Simulation summary

Crystal, Symmetry, Theory, Remark, Magnetic moment [μB per formula unit]
Li3VCl6, C2, r2SCAN+U, -, 2.0
hexagonal Hf₅ZnSb₃, No. 193, r²SCAN, -, 0.00
rhombohedral Hg₂Ni₃F₁₂, No. 148, r2SCAN+U, -, 0.00
TiTaO4, Cmmm, r²SCAN, -, 0.79
cubic FeNi₃O₄, No. 221, PBE, not the ground state, 9.95
triclinic Cs₈Sm₈TiGe₇Se₃₂, No. 1, HSEsol, 4f moments left out, 0.00
MnPd7, Fm-3m, WC, not the ground state, 5.49
tetragonal V₄ZnAl, No. 123, r²SCAN, -, 0.00
hexagonal U₂Os₃Ga, No. 194, r²SCAN, -, 2.60
Zr3MoN6, Cmcm, r²SCAN, -, 0.00
trigonal Fe₅Sn, No. 164, PBEsol, -, 11.19
tetragonal KRh₂Sb₂, No. 139, r2SCAN+rVV10, -, 0.00
hexagonal BaYO(BO₃), No. 189, r²SCAN, -, 0.00
tetragonal La₂VZnN, No. 123, r²SCAN, -, 0.00
3R-cuprous ferrite, -, PBE+U, -, 0.00
orthorhombic V₃Ir₁₁, No. 65, PBE, -, 0.00